DFT results

Within DFT (PBEsol), wurtzite cadmium sulfide (space group P63mc, hexagonal) is found to have a volume of the unit cell (Z = 2) of 99.33 Å³.